barium platinum silicide BaPtSi2 [R-3m]
functional: r2SCAN
average Bader volume of Ba: 27.2 Å3
average Bader volume of Pt: 26.4 Å3
average Bader volume of Si: 18.0 Å3

scandium niobium silicide ScNb2Si2 [P4/mbm]
functional: r2SCAN
average Bader volume of Sc: 10.8 Å3
average Bader volume of Nb: 17.1 Å3
average Bader volume of Si: 18.6 Å3

C12H15N3S [P-1]
functional: r2SCAN+rVV10
average Bader volume of C: 9.6 Å3
average Bader volume of H: 6.2 Å3
average Bader volume of N: 13.1 Å3
average Bader volume of S: 30.1 Å3

potassium stannate trihydrate [R-3]
functional: r2SCAN
average Bader volume of K: 18.6 Å3
average Bader volume of Sn: 10.0 Å3
average Bader volume of O: 16.2 Å3
average Bader volume of H: 1.9 Å3

sodium lead protactinium selenide Na2Pb3PaSe6 [C2/m]
functional: r2SCAN+rVV10
average Bader volume of Na: 9.7 Å3
average Bader volume of Pb: 25.6 Å3
average Bader volume of Pa: 21.8 Å3
average Bader volume of Se: 35.6 Å3

Nb3WMn8 intermetallic [P3m1]
functional: r2SCAN
average Bader volume of Nb: 15.7 Å3
average Bader volume of W: 19.6 Å3
average Bader volume of Mn: 13.2 Å3

strontium palladium phosphide Sr2Pd3P3 [Immm]
functional: r2SCAN
average Bader volume of Sr: 17.3 Å3
average Bader volume of Pd: 19.7 Å3
average Bader volume of P: 19.8 Å3

sodium lithium chromium fluoride Na3Li3Cr2F12 [Ia-3d]
functional: r2SCAN+U
average Bader volume of Na: 8.2 Å3
average Bader volume of Li: 2.9 Å3
average Bader volume of Cr: 7.5 Å3
average Bader volume of F: 15.1 Å3

Y2Sc3Sn2 intermetallic [C2/m]
functional: r2SCAN
average Bader volume of Y: 21.0 Å3
average Bader volume of Sc: 20.0 Å3
average Bader volume of Sn: 42.8 Å3

MnAl2 [Fd-3m]
functional: r2SCAN
average Bader volume of Mn: 19.5 Å3
average Bader volume of Al: 12.4 Å3

CePaN2Te [I4mm]
functional: r2SCAN
average Bader volume of Ce: 19.4 Å3
average Bader volume of Pa: 18.9 Å3
average Bader volume of N: 13.1 Å3
average Bader volume of Te: 38.4 Å3

Mn3(P2O7)2 [P1]
functional: r2SCAN+U
average Bader volume of Mn: 9.9 Å3
average Bader volume of P: 2.8 Å3
average Bader volume of O: 15.6 Å3

Y5Si3N9 [Cmce]
functional: r2SCAN
average Bader volume of Y: 13.2 Å3
average Bader volume of Si: 3.0 Å3
average Bader volume of N: 15.5 Å3

Rb2ScSi4O10F [I4/m]
functional: r2SCAN
average Bader volume of Rb: 25.3 Å3
average Bader volume of Sc: 8.3 Å3
average Bader volume of Si: 2.8 Å3
average Bader volume of O: 17.8 Å3
average Bader volume of F: 15.3 Å3

AuTe2Cl [Cmcm]
functional: r2SCAN+rVV10
average Bader volume of Au: 23.7 Å3
average Bader volume of Te: 28.0 Å3
average Bader volume of Cl: 26.9 Å3

SrLaAu3 intermetallic [Cmcm]
functional: r2SCAN
average Bader volume of Sr: 19.6 Å3
average Bader volume of La: 23.1 Å3
average Bader volume of Au: 30.6 Å3